Al2AsSb in P-4m2, at 1 GPa; PBEsol; relative volume variation -1.555 %
Li2CuSb in F-43m, No. 216; PBEsol (remark: without LO-TO splitting); highest phonon wavenumber at q = 0 (without LO–TO splitting) 367 1/cm
TaOs in Pm-3m, No. 221; r2SCAN; volumetric mass density 19.35 g/cm³; cohesive energy 8.29 eV per atom; DOS at E_F 1.11 per eV per atom
PbCd2Se3 in P-3m1, No. 164; PET-MAD-S 1.6 (machine-learned potential); lowest zone-center optical phonon frequency (negative if imaginary) 46.37 1/cm